DFT results

| Compound | Space group | Theory | Remark | Result |
|---|---|---|---|---|
| NiRh4CuAl2 | P4/mmm | r²SCAN | - | magnetization M 0.30 μ_B/atom |
| tetragonal TiRh3Zn2 | #123 | r²SCAN | - | plasma frequency ω_p 3.96 eV; rms band velocity at the Fermi level 4.95 ×10⁵ m/s; ρλ 16.8 ×10⁻¹⁶ Ω m²; minimum plasma energy ħω_p 3.87 eV; maximum plasma frequency 4.13 eV; figure of merit ρλ along the optimal transport axis 15.6 ×10⁻¹⁶ Ω m² |
| tetragonal Cs2CaCdP2 | #115 | r²SCAN+rVV10 | - | V_zz(Cs) 1.45 ×10²¹ V/m²; EFG asymmetry parameter η at the Cs site 0.52; modulus of the cesium nuclear quadrupole coupling e²Qq/h 0.120 MHz; position of the highest-frequency peak in the cesium NQR spectrum 0.025 MHz; V_zz(Ca) 1.26 ×10²¹ V/m²; EFG asymmetry parameter η at the Ca site 0.00 |
| trigonal BaCoIO6 | #149 | HSE06 | - | computed E_g^dir 4.22 eV; computed E_g (with SOC) 4.10 eV; computed minimum direct band gap with spin-orbit coupling 4.16 eV |
| Mg3PtN | Pm-3m | r²SCAN | - | Pt 5d orbital occupancy per atom 9.6; normalized first moment of the occupied Pt 5d projected density of states about E_F -2.84 eV; N 2p orbital occupancy per atom 5.0; normalized first moment of the occupied N 2p projected density of states about E_F -3.73 eV |
| tetragonal MnPd5Cu4 | #123 | r²SCAN | - | average volume per atom 13.5 A^3/atom |
| tetragonal MnCo4 | #87 | PBEsol | doubtful | ΔH_f 0.04 eV atom⁻¹ |
| orthorhombic KRb3Pd2H4 | #38 | HSE06 | - | lattice constant a 6.077 Å; lattice constant b 6.081 Å; length of lattice vector c 12.77 Å; mass per unit volume 3.606 g/cm3; mean nearest-neighbour distance 2.198 Å; minimum distance from Pd to its nearest neighbors 1.690 Å |
| orthorhombic Cu2HgSnS2Se2 | #40 | r²SCAN0 | doubtful: it includes the strain energy of another functional's geometry | relative energy vs. Fmm2 ordering 23.30 meV atom⁻¹ |
| tetragonal In4Se | #87 | HSE06 | - | computed E_g (with SOC) 0.00 eV |
| rhombohedral aluminum monotelluride | #160 | HSE06 | - | computed E_g^dir 2.42 eV; computed E_g (with SOC) 1.38 eV; computed minimum direct band gap with spin-orbit coupling 2.35 eV |
| cubic Cs2KAmBr6 | #225 | r²SCAN+rVV10 | - | average electron effective mass 8.10 m_e |
| CdAl4As4S | R3m | r²SCAN | - | ΔH_f -0.52 eV atom⁻¹ |
| monoclinic KInS2 | #15 | LDA | - | lattice constant a 10.815 Å; lattice constant b 10.813 Å; length of lattice vector c 14.733 Å; interaxial angle β 102.60 degrees |
| cubic ZrNbAl4 | #216 | r²SCAN | - | Fermi-level density of states 0.34 per eV per atom |
| C10H13NO6 | P1 | r²SCAN+rVV10 | - | stiffness coefficient c11 21.0 GPa; stiffness coefficient c12 15.6 GPa; stiffness coefficient c13 6.7 GPa; stiffness coefficient c22 65.7 GPa; stiffness coefficient c23 9.7 GPa; stiffness coefficient c33 24.9 GPa |